DFT results

formula & symmetry & theory & result \\
\hline
CsRb2Cl3 & P-3m1 & r2SCAN+rVV10 & shortest Rb–Cl distance 3.29 Å; shortest Cs–Cl distance 3.44 Å \\
KIF$_{4}$ (potassium tetrafluoroiodate) & I4/mcm, #140 & r²SCAN & shortest I–F distance 2.04 Å; shortest K–F distance 2.76 Å \\
Tl$_{2}$BaPaF$_{8}$ & I$\bar{4}$m2, #119 & r²SCAN & shortest Pa–F distance 2.33 Å; shortest Ba–F distance 2.69 Å; shortest Tl–F distance 2.80 Å \\
Ti6WRh5 & Cmmm & r²SCAN & shortest Ti–Rh distance 2.66 Å; shortest Ti–W distance 2.67 Å \\
Al(SeO$_{3}$)$_{2}$·2H$_{2}$O & P2$_{1}$/c, #14 & r2SCAN+rVV10 & shortest H–O distance 0.99 Å; shortest Se–O distance 1.68 Å; shortest Al–O distance 1.87 Å \\
InTe (indium monotelluride) & C2/m, #12 & r2SCAN+rVV10 & shortest In–In distance 2.77 Å; shortest In–Te distance 2.83 Å \\
HfZrTa$_{2}$Sn$_{2}$ & I4mm, #107 & r²SCAN & shortest Ta–Ta distance 2.87 Å; shortest Hf–Sn distance 2.90 Å; shortest Zr–Sn distance 2.91 Å \\
LiCuPaS$_{3}$ & P2$_{1}$/m, #11 & r²SCAN & shortest Cu–S distance 2.28 Å; shortest Li–S distance 2.51 Å; shortest Pa–S distance 2.71 Å \\
Sc$_{3}$CoRh$_{2}$ & P$\bar{3}$m1, #164 & r²SCAN & shortest Sc–Co distance 2.74 Å; shortest Sc–Rh distance 2.74 Å \\
NaC$_{6}$O$_{2}$Br$_{4}$ & P2$_{1}$/c, #14 & r2SCAN+rVV10 & shortest C–O distance 1.26 Å; shortest C–C distance 1.37 Å; shortest C–Br distance 1.88 Å; shortest Na–O distance 2.33 Å \\
RbRhAs2O7 & P-1 & r²SCAN & shortest As–O distance 1.67 Å; shortest Rh–O distance 2.01 Å; shortest Rb–O distance 2.81 Å \\
La$_{3}$MgNi$_{2}$ & P4/mmm, #123 & r²SCAN & shortest La–Ni distance 2.99 Å; shortest La–Mg distance 3.57 Å \\